Computed values

When Zn in a 250 nm thick Ga17In19N36 layer doped to 1 × 10¹⁷ cm⁻³ is calculated with VASP (PBE+U), the log10 of the Shockley–Read–Hall lifetime is -5.31 s and the PCE is 16.2 %. When Sr in a 5 nm thick Ga18In18N36 layer is calculated with HSE06 multiphonon and radiative capture in SRH statistics, the log10 of the Shockley–Read–Hall lifetime is -8.83 s.